With r2SCAN, we obtain for B2 ErCd a scattering efficiency per unit path length and solid angle of the strongest Raman peak of 0 ×10⁻⁹ per cm per sr and a Raman scattering efficiency integrated over the whole spectrum of 0 ×10⁻⁹ per cm per sr.

Calculations on B2 HfRu (space group Pm-3m) with r2SCAN yield a scattering efficiency per unit path length and solid angle of the strongest Raman peak of 0 ×10⁻⁹ per cm per sr and a Raman scattering efficiency integrated over the whole spectrum of 0 ×10⁻⁹ per cm per sr.